Simulation summary

Formula, Space group, Functional, Remark, Formation energy per atom [eV atom⁻¹]
Cs4SrF6, "R-3c, rhombohedral", DFT (r2SCAN), -, -3.21
BaSn2O3, "C2/c, monoclinic", LAK, doubtful: it includes the strain energy of another functional's geometry, -2.06
BaTe2F10, "C2/c, monoclinic", r2SCAN+rVV10, -, -2.80
ilmenite-type CuVO3, "R-3, rhombohedral", r2SCAN+U, -, -1.80
KMgI2Cl, "P21/m, monoclinic", r2SCAN+rVV10, -, -1.65
IrCoSi2, "Pmn21, orthorhombic", hybrid DFT (HSE06), doubtful: it includes the strain energy of another functional's geometry, -0.58
WP6F18, "R-3, rhombohedral", r2SCAN+rVV10, -, -2.53
In3As2Sb, "Imm2, orthorhombic", DFT (PBEsol), -, -0.14
MnPd3Sb, "P4/mmm, tetragonal", DFT (r2SCAN), -, -0.40
RbRhF4, "I4/mcm, tetragonal", DFT (r2SCAN), -, -2.26
ordered Mg0.4Cd0.6Se, "I-4m2, tetragonal", r2SCAN+rVV10, -, -1.02
MgSc2In, "Fm-3m, cubic", hybrid DFT (HSE06), doubtful: it includes the strain energy of another functional's geometry, -0.35
TlAgUS3, Cmcm, r2SCAN+rVV10, -, -1.08
LaLuAg2O6, "R32, rhombohedral", SevenNet-l3i5 (machine-learned potential), -, -1.62
Ti3Ir2Ge3, P-62m, SOGGA, doubtful: it includes the strain energy of another functional's geometry, -0.70
LiNbFePb, "F-43m, cubic", DFT (r2SCAN), -, 0.15
Mg3FeO4, "C2/m, monoclinic", r2SCAN+U, -, -2.63
Sr2HgAsSb, "Cmc21, orthorhombic", hybrid DFT (HSE06), -, -0.97
Mo2CuGa, "Pmmm, orthorhombic", DFT (LDA), doubtful: it includes the strain energy of another functional's geometry, 0.09
Sc3CoZn2, "P4/mmm, tetragonal", DFT (r2SCAN), -, -0.39
Ag2Ta2Se5, "R-3m, rhombohedral", r2SCAN+rVV10, -, -0.57
Cs2TcBr4I2, I4/mmm, rev-vdW-DF2, doubtful: it includes the strain energy of another functional's geometry, -1.24
enargite-type Cu3PS4, -, MS2, -, -0.22
MnTl2SiPo4, "I-42m, tetragonal", r2SCAN+rVV10, -, -0.17